Pd6Ge2S in P-62m by PBEsol -> K_0 172 GPa
MoPtNi2 in I4/mmm by LDA (remark: doubtful: it includes the strain energy of another functional's geometry) -> energy relative to the I-4m2 phase 57.44 meV per atom
YNbPt2Sn2 in Pmn2_1, No. 31 by r2SCAN (remark: signs depend on the cell's orientation) -> piezoelectric charge coefficient d15 0.3 pC/N, piezoelectric charge coefficient d24 2.5 pC/N, piezoelectric charge coefficient d31 -0.6 pC/N, piezoelectric charge coefficient d32 0.5 pC/N, piezoelectric charge coefficient d33 0.6 pC/N
FeMoO4 (iron(II) molybdate) in P2_1/c, No. 14 by r2SCAN+U -> m_e* at 9° from a 9.2 m0, b-axis electron effective mass 11 m0, m_e* (9° from c*) 24 m0
Sc(NH3)2Br3 in P-1, No. 2 by r2SCAN+rVV10 -> number of 4p electrons per bromine atom in filled states 5.5, barycentre of the filled part of the Br 4p band referenced to the valence band edge E_v -1.18 eV
Hf3NbFe4 in P4/mmm, No. 123 by r2SCAN -> number of 5d electrons per hafnium atom in filled states 3.2, occupied Hf 5d band center relative to the Fermi level -2.39 eV, number of 4d electrons per niobium atom in filled states 4.3, occupied Nb 4d band center relative to the Fermi level -2.63 eV, number of 3d electrons per iron atom in filled states 6.9, occupied Fe 3d band center relative to the Fermi level -1.78 eV
Wadsley–Roth Nb9O21(PO4) in I-4, No. 82 by r2SCAN -> theoretical VBM–CBM gap 2.70 eV
Pd7InGe2 in I4/mmm, (116) surface by r2SCAN -> work function Φ 4.70 eV
MgMn2B6 in Immm by r2SCAN -> logarithmic volume derivative of the magnetic moment 2.14, B 175 GPa
SrPd3Si2 in P6/mmm by r2SCAN -> strontium 4d density of states at the Fermi energy per eV per strontium atom 0.68, palladium 4d density of states at the Fermi energy per eV per palladium atom 0.19, silicon 3p density of states at the Fermi energy per eV per silicon atom 0.38
MgCd3Br8 in R-3m, No. 166 by r2SCAN+rVV10 shifted to the HSE06 gap -> n_⊥c (λ = 589 nm) 2.01, n_c(589 nm) 1.98
Sc3Ni4Sn2 in P-3m1, No. 164 by r2SCAN -> ω_p 2.41 eV, rms electron group velocity at E_F 2.27 ×10⁵ m/s, resistivity–mean free path product (ρλ) 21.1 ×10⁻¹⁶ Ω m², plasma frequency along the direction where it is lowest 2.12 eV, largest principal plasma frequency 2.54 eV, resistivity × MFP along the best axis 19.9 ×10⁻¹⁶ Ω m²